Computed values

orthorhombic MnWB (Pnma, No. 62) was studied in r²SCAN, where its unit cell volume equals 127.6 Å³ and its number of atoms in the cell equals 12.
Within GGA-PBEsol, triclinic ordered HfPtZn₀.₇₅Cd₀.₂₅ (P-1, No. 2) is found to have a unit cell volume (12 atoms) of 205.9 Å³.
orthorhombic Pt₆NiCoMn₈ (Fmm2, No. 42) was studied in r²SCAN, where its unit cell volume (Z = 4) equals 899.8 Å³.
orthorhombic Au₈TaZr (Cmmm, No. 65) was studied in HSE, where its unit cell volume (20 atoms) equals 358.4 Å³ and its volume per atom equals 17.92 Å³.
Within WC, rhombohedral Ga₂MgP₂ (R-3m, No. 166) is found to have a unit cell volume (hexagonal axes, Z = 3) of 292.5 Å³ and a volume per atom of 19.50 Å³.
Within r2SCAN+rVV10, monoclinic MoCrCCl₂ (P2/m, No. 10) is found to have a unit cell volume (10 atoms) of 157.0 Å³.
Within r²SCAN, Pd3Pt3Ga2 (Pmmm) is found to have a unit cell volume (Z = 1) of 118.3 Å³.
Within r2SCAN-L, hexagonal InNaSe₂ (P-6m2, No. 187) is found to have a unit cell volume of 104.9 Å³, a number of atoms in the cell of 4 and a volume per atom of 26.23 Å³.
Within HSE, monoclinic ordered Sr₀.₇₅Ca₀.₂₅TiO₃ (Pm, No. 6) is found to have a unit cell volume of 234.2 Å³, a number of atoms in the cell of 20 and a volume per atom of 11.71 Å³.
Within r²SCAN, NaCl-type terbium phosphide is found to have a unit cell volume of 184.8 Å³, a number of atoms in the cell of 8 and a volume per atom of 23.10 Å³.
orthorhombic Al₃W (Pmm2, No. 25) was studied in MACE-MPA-0 (machine-learned potential), where its unit cell volume (4 atoms) equals 61.24 Å³.
Within PBE+D3(BJ), hexagonal InB₂P₃ (P-6m2, No. 187) is found to have a unit cell volume of 192.1 Å³ and a number of formula units Z of 2.